Calculated properties

Task: estimate the HSE06 result for the tantalum self-interstitial in M'-YTaO4 (space group P2/c, monoclinic).
Answer: transition level ε(2+/+) measured from the VBM 3.64 eV, transition level ε(2+/+) measured down from the CBM 2.04 eV, transition level ε(+/0) measured from the VBM 4.46 eV, transition level ε(+/0) measured down from the CBM 1.22 eV, transition level ε(0/−) measured from the VBM 4.74 eV and transition level ε(0/−) measured down from the CBM 0.94 eV

Task: estimate the HSE06 result for Ti vacancy in BaMg3TiN4 (space group Cm).
Answer: transition level ε(2+/+) measured from the VBM 1.39 eV, transition level ε(2+/+) measured down from the CBM 1.94 eV, transition level ε(+/0) measured from the VBM 1.54 eV, transition level ε(+/0) measured down from the CBM 1.79 eV, transition level ε(0/2−) measured from the VBM 1.62 eV and transition level ε(0/2−) measured down from the CBM 1.71 eV

Task: estimate the r2SCAN with HSE06 band edges result for a vacancy on the vanadium sublattice in wolframite-type InVO4 (space group P2/c, monoclinic) (remark: further charges may be stable).
Answer: transition level ε(0/−) measured from the VBM 1.49 eV, transition level ε(0/−) measured down from the CBM 1.55 eV, transition level ε(−/5−) measured from the VBM 2.31 eV and transition level ε(−/5−) measured down from the CBM 0.73 eV

Q: What does r2SCAN with HSE06 band edges give for carbon replacing oxygen in orthorhombic BaAl4O7 (space group Pmn21, orthorhombic) (site multiplicity 4, Wyckoff letter b, coordinates 0.22, 0.86, 0.33)?
A: The transition level ε(4+/3+) measured from the VBM is 1.99 eV, the transition level ε(4+/3+) measured down from the CBM is 4.07 eV, the transition level ε(−/2−) measured from the VBM is 4.42 eV and the transition level ε(−/2−) measured down from the CBM is 1.64 eV.

Task: estimate the r2SCAN with HSE06 band edges result for Ga vacancy in zinc-blende GaP (space group F-43m) (remark: further charges may be stable).
Answer: transition level ε(3+/+) measured from the VBM 0.31 eV, transition level ε(3+/+) measured down from the CBM 1.95 eV, transition level ε(2−/3−) measured from the VBM 1.35 eV and transition level ε(2−/3−) measured down from the CBM 0.92 eV

Q: What does r2SCAN give for carbon replacing aluminum complexed with germanium replacing aluminum in α-Al2O3?
A: The transition level ε(2+/+) measured from the VBM is 3.47 eV and the transition level ε(+/0) measured from the VBM is 3.99 eV.

Q: What does HSE06 give for aluminum replacing gallium complexed with nitrogen replacing oxygen in monoclinic InGaZnO4 (space group P2/m, monoclinic) (ordered alloy) (remark: Al_Ga–N_O(+4) has rearranged away from the named sites; Al_Ga–N_O(+4) may not be converged)?
A: The transition level ε(4+/2+) measured from the VBM is 1.07 eV and the transition level ε(4+/2+) measured down from the CBM is 1.91 eV.

Q: What does DD-RSH-CAM give for interstitial H in MgZnSe2 (space group Cm)?
A: The transition level ε(+/−) measured from the VBM is 2.19 eV and the transition level ε(+/−) measured down from the CBM is 1.59 eV.

Task: estimate the r2SCAN+rVV10 with HSE06 band edges result for O on Te's site in ZnTe (space group F-43m).
Answer: transition level ε(0/−) measured from the VBM 1.69 eV and transition level ε(0/−) measured down from the CBM 0.63 eV

Task: estimate the HSE06 result for the copper self-interstitial in chalcopyrite CuGaSe2.
Answer: transition level ε(+/0) measured from the VBM 1.41 eV and transition level ε(+/0) measured down from the CBM 0.01 eV

Task: estimate the r2SCAN with HSE06 band edges result for promethium replacing calcium in orthorhombic Ca2ZrO4 (space group Pbam, orthorhombic) (remark: further charges may be stable; 4f levels left out).
Answer: transition level ε(+/0) measured from the VBM 4.84 eV and transition level ε(+/0) measured down from the CBM 0.62 eV

Q: What does r2SCAN with HSE06 band edges give for nitrogen replacing oxygen in paracelsian-type SrGa2Si2O8 (reduced coordinates (0.27, 0.64, 0.01), position 4e)?
A: The transition level ε(2+/+) measured from the VBM is 0.58 eV, the transition level ε(2+/+) measured down from the CBM is 5.38 eV, the transition level ε(+/0) measured from the VBM is 0.72 eV, the transition level ε(+/0) measured down from the CBM is 5.25 eV, the transition level ε(0/−) measured from the VBM is 3.09 eV and the transition level ε(0/−) measured down from the CBM is 2.87 eV.

Task: estimate the HSE06 result for F on O's site in Cd2(SO4)(OH)2 (space group C2/c) (site 8f at 0.18 0.13 0.8).
Answer: transition level ε(+/−) measured from the VBM 3.92 eV and transition level ε(+/−) measured down from the CBM 0.65 eV

Q: What does HSE06 give for a hydrogen interstitial in yavapaiite-type BaGe(PO4)2 (space group C2/m, monoclinic)?
A: The transition level ε(+/−) measured from the VBM is 4.66 eV and the transition level ε(+/−) measured down from the CBM is 1.88 eV.

Task: estimate the r2SCAN with HSE06 band edges result for a hydrogen interstitial in monoclinic InAl2P3 (space group Cc, monoclinic).
Answer: transition level ε(+/−) measured from the VBM 1.38 eV and transition level ε(+/−) measured down from the CBM 0.94 eV

Q: What does HSE06 give for titanium replacing tantalum in trigonal Ba3CdTa2O9 (space group P-3m1, trigonal)?
A: The transition level ε(+/−) measured from the VBM is 1.26 eV and the transition level ε(+/−) measured down from the CBM is 3.83 eV.

Q: What does r2SCAN+rVV10 with HSE06 band edges give for antimony replacing germanium in monoclinic Ag2CdGeTe3Se (space group Cm, monoclinic)?
A: The transition level ε(+/0) measured from the VBM is 0.39 eV, the transition level ε(+/0) measured down from the CBM is 0.25 eV, the transition level ε(0/−) measured from the VBM is 0.64 eV and the transition level ε(0/−) measured down from the CBM is 0.00 eV.

Q: What does DD-RSH-CAM give for an arsenic antisite on the sulfur site in orthorhombic Ga5As3S3 (space group Pmm2, orthorhombic) (Wyck. 2h, x/a = 0.5, y/b = 0.34, z/c = 0.27) (remark: further charges may be stable)?
A: The transition level ε(0/−) measured from the VBM is 0.62 eV and the transition level ε(0/−) measured down from the CBM is 1.36 eV.

Q: What does HSE06 give for silicon replacing arsenic in cristobalite-type BAsO4 (space group I-4, tetragonal) (remark: further charges may be stable)?
A: The transition level ε(0/−) measured from the VBM is 1.49 eV and the transition level ε(0/−) measured down from the CBM is 5.37 eV.

Task: estimate the r2SCAN+rVV10 with HSE06 band edges result for sulfur replacing chlorine in cubic Rb2PtCl6 (space group Fm-3m, cubic).
Answer: transition level ε(+/0) measured from the VBM 1.03 eV, transition level ε(+/0) measured down from the CBM 2.12 eV, transition level ε(0/−) measured from the VBM 2.89 eV and transition level ε(0/−) measured down from the CBM 0.27 eV

Task: estimate the HSE06 result for a vacancy on the silicon sublattice complexed with a lithium interstitial in α-quartz SiO2 (remark: the host may rearrange around v_Si–Li_i(+1); the host may rearrange around v_Si–Li_i(0)).
Answer: transition level ε(+/0) measured from the VBM 1.87 eV and transition level ε(+/0) measured down from the CBM 5.91 eV

Task: estimate the DD-RSH-CAM result for a platinum interstitial in 3C-SiC (remark: further charges may be stable).
Answer: transition level ε(2+/+) measured from the VBM 0.99 eV, transition level ε(2+/+) measured down from the CBM 1.46 eV, transition level ε(+/0) measured from the VBM 1.36 eV and transition level ε(+/0) measured down from the CBM 1.09 eV

Q: What does r2SCAN with HSE06 band edges give for the oxygen self-interstitial in cubic K2AgSb3O9 (space group Pn-3, cubic) (remark: further charges may be stable)?
A: The transition level ε(+/0) measured from the VBM is 1.02 eV, the transition level ε(+/0) measured down from the CBM is 1.90 eV, the transition level ε(0/−) measured from the VBM is 1.28 eV and the transition level ε(0/−) measured down from the CBM is 1.64 eV.

Q: What does r2SCAN with HSE06 band edges give for nitrogen replacing oxygen in orthorhombic Ba4Ti3O10 (space group Fmm2, orthorhombic) (8d site (0.24, 0, 0.27))?
A: The transition level ε(+/0) measured from the VBM is 1.53 eV, the transition level ε(+/0) measured down from the CBM is 2.31 eV, the transition level ε(0/−) measured from the VBM is 1.76 eV and the transition level ε(0/−) measured down from the CBM is 2.08 eV.